PBE run on Pb2Sb2O7 (Fd-3m) finished: volume of the unit cell = 1280 Å³, number of atoms in the cell = 88
r²SCAN+D3(BJ) run on CaSn2Cd3O6 (P4mm) finished: volume of the unit cell (Z = 1) = 219.3 Å³, volume per atom = 18.28 Å³
PBEsol run on GaAl4N2P3 (R3m) finished: cell volume (hexagonal axes, 30 atoms) = 488.5 Å³
PBEsol run on CrAu8Ag2 (P-1) (remark: not the ground state) finished: volume of the conventional unit cell = 183.9 Å³, number of atoms in the cell = 11, volume per atom = 16.72 Å³
r²SCAN run on La4B2N5 (C2/m) finished: unit cell volume = 329.3 Å³, number of formula units Z = 2
rev-vdW-DF2 run on Cu3Ga7Al4(NH3)4Te2Se16 (C2) finished: volume of the unit cell = 1800 Å³, number of formula units Z = 2
r²SCAN run on Ti3Sn (Pm-3n) finished: cell volume V (8 atoms) = 143.3 Å³
PBEsol run on MoGe2 (P6222) finished: volume of the conventional unit cell (Z = 3) = 133.5 Å³